hexagonal Ca3CuGa3Sn2 in P-62m | r²SCAN | quadrupole coupling size (Cu): 0.316 MHz | highest NQR line (Cu): 0.158 MHz | field gradient Vzz (Ga): -4.20 ×10²¹ V/m² | field gradient's asymmetry (Ga): 0.33 | quadrupole coupling size (Ga): 17.3 MHz | highest NQR line (Ga): 8.83 MHz
hexagonal EuRh6Si4 in P-6m2 | r²SCAN | absorption of a small sphere in water (400 to 700 nm): 15 μm²/μm³ | absorption of a small sphere in water (700 to 1350 nm): 4.6 μm²/μm³
orthorhombic ThRe4P2 in Cmmm | r²SCAN | resistivity times mean free path along worst axis: 65.6 ×10⁻¹⁶ Ω m²
monoclinic Bi2CoPdO6 in P21/c | r²SCAN+U and HSE06 | strongest infrared line: 424 cm-1 | strongest infrared line's intensity: 699 km/mol | total infrared intensity: 8360 km/mol | highest polar longitudinal frequency: 601 cm-1
monoclinic CaCuGe2O6 in P21/c | r²SCAN | bulk modulus: 110 GPa
tetragonal MgAg2SnSe4 in P-42m, -3% uniaxial strain along [001] | r²SCAN | lattice constant a: 6.008 Å | lattice constant c: 6.038 Å | density: 5.140 g/cm³ | mean distance to the nearest neighbour: 2.585 Å | shortest distance from Ag to its first shell of neighbours: 2.634 Å | longest distance from Ag to its first shell of neighbours: 2.634 Å
Hg4SSeTe2 in I-42m, neutral Hg-on-S antisite, 32-atom cell, from the pure elements | DFT-LDA (remark: doubtful: it includes the strain energy of another functional's geometry) | formation energy: 1.53 eV
orthorhombic Sc2TaRu3 in Cmmm | r²SCAN | formation energy: -0.68 eV/atom
triclinic LaMgFe2O6 in P1 | r²SCAN+U | computed least direct gap: 0.27 eV
rhombohedral V3Nb3Pt2 in R32 | HSE (remark: doubtful: the average over energy may be far from the value at the Fermi level itself, and can even change the other way) | density of states within about 0.2 eV of the Fermi level: 1.023 states/eV per atom
monoclinic FeAuSb4 in P21/c | r²SCAN | computed band gap: 0.00 eV
monoclinic Ga2S3 in Cc, at 600 K | r²SCAN | lattice thermal conductivity (a): 4.4 W/(m K) | lattice thermal conductivity (b): 3.4 W/(m K) | lattice thermal conductivity (c): 4.4 W/(m K)
monoclinic AgGaTeS in Cc | r²SCAN with spin–orbit coupling (remark: The undoped crystal's own electrons and holes change the coefficient by 10 μV/K or more up to 10¹⁸ per cm³ at 900 K, and the second set's often at heavier doping and lower temperature too. Those values hang on the gap, and on giving electrons and holes the same relaxation time. r2SCAN usually makes a gap too narrow. HSE06 gives these bands a gap of 1.58 eV) | undoped Seebeck coefficient (600 K): -574 μV/K | undoped Seebeck coefficient (900 K): -446 μV/K
monoclinic Zr2NiAs in P21/m | r²SCAN with the coupling to phonons | Sommerfeld coefficient γ in r2SCAN, with any correction for spin-orbit coupling: 7.42 mJ/(mol K²)
orthorhombic Y4Te3S in Cmmm | r²SCAN+rVV10 | mean Bader charge (Y): 1.63 e | mean Bader charge (Te): -1.52 e | mean Bader charge (S): -1.95 e
triclinic KVOBr3Cl in P1 | HSE | computed smallest direct gap: 2.068 eV
rhombohedral Sc3O3Se in R-3 | r²SCAN | nearest neighbours (Sc–O): 2.07 Å | nearest neighbours (Sc–Se): 2.78 Å
triclinic C23H13Cl2NO in P-1 | r²SCAN+rVV10 | energy above hull: 227 meV/atom | cohesive energy: 5.50 eV/atom | density: 1.59 g/cm³
monoclinic Ag3Ga(PO4)2 in C2/m | r²SCAN | formation energy: -1.68 eV/atom
rhombohedral AgNi2IO6 in R3 | r²SCAN+U | effective density of valence states at 300 K: 1.4e+21 per cm³ | distance to the next valence band of its spin: 0.05 eV | distance to the valence top of the other spin: 0.05 eV
CoV3(PO4)4 in P1 | r²SCAN+U | elastic constant (C11): 114 GPa | elastic constant (C12): 10.6 GPa | elastic constant (C13): 32.3 GPa | elastic constant (C22): 164 GPa | elastic constant (C23): 1.9 GPa | elastic constant (C33): 129 GPa
orthorhombic Li6Sr3Ta2O11 in Pmma, at 300 K | r²SCAN | lattice thermal conductivity within one 100 nm grain (a): 2.2 W/(m K) | lattice thermal conductivity within one 100 nm grain (b): 2.0 W/(m K) | lattice thermal conductivity within one 100 nm grain (c): 1.8 W/(m K)
triclinic CoPdSe3 in P-1 | r²SCAN | formation energy: -0.25 eV/atom
monoclinic AsFCl2 in Cm | PET-MAD-S 1.6+D3(BJ) (machine-learned potential) (remark: doubtful: it relaxed to a cell whose proportions differ from the given one's by over 8%) | lowest optical phonon at the zone centre (negative if imaginary): 53.66 cm⁻¹
MnGa4O8 in C2/m | r²SCAN+U | rms displacement at 298 K (Mn, a): 0.064 Å | rms displacement at 298 K (Mn, b): 0.052 Å | rms displacement at 298 K (Mn, c): 0.054 Å | rms displacement at 298 K (Ga, a): 0.065 Å | rms displacement at 298 K (Ga, b): 0.057 Å | rms displacement at 298 K (Ga, c): 0.064 Å
tetragonal Ag3Au in I4/mmm | r²SCAN | states at the Fermi level: 0.25 per eV per atom
trigonal BaHfV2O8 in P-3m1, +2% biaxial strain in the (10-10) plane, other dimensions held | r²SCAN (remark: without LO-TO splitting) | highest zone-center phonon frequency: 971 cm-1
trigonal HfP2O6F2 in P-3m1, 2D sheet, 3 layers | r²SCAN+D3(BJ) | cleavage energy: 0.28 J/m2
cubic Sc6Zn2CN in Fm-3m | r²SCAN | colour CIELAB (L*): 76 | colour CIELAB (a*): -2 | colour CIELAB (b*): -2 | colour CIELAB (C*): 3
CdSiP2 in I-42d | HSE | computed band gap: 2.01 eV; vs expt.: band gap = 2.2 eV
cubic IrRhCdAl in F-43m | LDA+SOC | volume: 14.4 Å³/atom
La4N2Te3 in Pnma | r²SCAN+rVV10 | electron density of states mass: 1.2 m_e | effective density of conduction states at 300 K: 3.4e+19 per cm³ | distance to the next conduction band: 0.00 eV | hole mass: 0.59 m_e | hole density of states mass: 1.4 m_e | effective density of valence states at 300 K: 4.1e+19 per cm³